1. nickel(II) titanate in P1: HSE06 calculated lowest direct bandgap 2.92 eV
2. BaCu(TeO3)2 in C2/c: HSE06 calculated lowest direct bandgap 3.91 eV, calculated band gap including spin-orbit coupling 3.90 eV
3. RbInNpCl6 (rubidium indium neptunium chloride) in P4_2nm: HSE06 calculated lowest direct bandgap 2.41 eV
4. Eu2Cu(SO4)2(TeO3)2 in P-1: HSE06 calculated lowest direct bandgap 1.87 eV
5. CoAsTe in P2_1/c: HSE06 calculated lowest direct bandgap 0.60 eV, calculated band gap including spin-orbit coupling 0.08 eV, calculated direct band gap with SOC 0.62 eV
6. CuMg2InTe4 (copper magnesium indium telluride) in I-42m: HSE06 calculated lowest direct bandgap 1.76 eV, calculated band gap including spin-orbit coupling 1.52 eV
7. Ca2LaAgSe4 (calcium lanthanum silver selenide) in P2/m: HSE06 calculated lowest direct bandgap 2.10 eV, calculated band gap including spin-orbit coupling 1.74 eV
8. RbF4 in P1: HSE06 calculated lowest direct bandgap 3.83 eV, calculated band gap including spin-orbit coupling 3.81 eV
9. C13H18N4O2S in P-1: r2SCAN+rVV10 calculated lowest direct bandgap 3.55 eV
10. RaNiCm2O5 in Immm: HSE06 calculated lowest direct bandgap 3.77 eV, calculated band gap including spin-orbit coupling 3.49 eV
11. antiperovskite BiCa3N in Pm-3m: GW (G0W0@r2SCAN) calculated lowest direct bandgap 1.41 eV, quasiparticle weight at the valence band maximum 0.75, Z factor at the conduction band edge 0.77, calculated band gap including spin-orbit coupling 1.07 eV, calculated direct band gap with SOC 1.07 eV
12. BeMn4SiB4PoO12 in I-4: r2SCAN+U calculated lowest direct bandgap 3.71 eV
13. Cs3NaGa4Te6 (cesium sodium gallium telluride) in C2/m: r2SCANh calculated lowest direct bandgap 1.78 eV, theoretical density 4.77 g/cm³
14. potassium ferrate(V) in Pnma: HSE06 calculated lowest direct bandgap 2.05 eV
15. LiZnGaSe3 (lithium zinc gallium selenide) in Cm: HSE06 calculated lowest direct bandgap 2.48 eV, calculated band gap including spin-orbit coupling 2.40 eV